Computed values

## TiW7 in No. 229
r2SCAN meta-GGA results
zero point swelling: 0.19 % of volume
volume at 300 K: 15.89 Å³/atom
density at 300 K: 17.43 g/cm³
static bulk modulus: 291 GPa
bulk modulus at 0 K: 289 GPa
bulk modulus at 300 K: 286 GPa